Calculated properties

compound  symmetry  method  result
ZrTi2CN2  P3m1  DFT (PBEsol)  cell volume 62.43 Å³; number of atoms in the cell 6; volume per atom 10.41 Å³
ZrTiSi2  Pmc21  DFT (PBE)  cell volume V 131.6 Å³; number of formula units Z 2; volume per atom 16.45 Å³
Mg4STe3  Cm  PET-OMAD-S (machine-learned potential)  volume of the unit cell 483.9 Å³; number of formula units Z 2
MgZn3S4  Cmmm  MACE-MPA-0 (machine-learned potential)  unit cell volume 268.7 Å³; number of formula units Z 2; volume per atom 16.79 Å³
FeBiCaO4  Pca2_1  r2SCAN+U  cell volume 370.2 Å³; number of atoms in the cell 28; volume per atom 13.22 Å³
Al4CuAgNi2  Pmm2  EAM (force field)  conventional cell volume (Z = 1) 119.3 Å³
K2TaSbO6  P4/mmm  MACE-MPA-0 (machine-learned potential)  volume of the conventional unit cell (Z = 1) 130.5 Å³; volume per atom 13.05 Å³
V2SrBaS6  P-6m2  MACE-MPA-0 (machine-learned potential)  volume of the conventional unit cell 215.9 Å³; number of atoms in the cell 10
GaInMg14  P4/mmm  r2SCAN meta-GGA  conventional cell volume 351.2 Å³; number of formula units Z 1
BiLaO4  I4_1/a  SevenNet-0 (machine-learned potential)  unit cell volume (Z = 4) 368.8 Å³
HfZr4WN6  Pm  DFT (PBEsol)  unit cell volume 136.5 Å³; number of atoms in the cell 12
In4Se3S  Cm  PET-OMAD-S+D3(BJ) (machine-learned potential)  unit cell volume 426.5 Å³; number of atoms in the cell 16
Os5Sc15C19  Cm  r2SCAN+rVV10  conventional cell volume 913.4 Å³; number of formula units Z 2
Ru4Al4NiCu  P4/m  r2SCAN meta-GGA  cell volume 128.9 Å³; number of atoms in the cell 10
fluorite-type LaH2  Fm-3m  BEEF-vdW  unit cell volume (12 atoms) 183.1 Å³; volume per atom 15.26 Å³
TaOS  Pmn21  DFT (PBEsol)  cell volume V (Z = 2) 91.52 Å³; volume per atom 15.25 Å³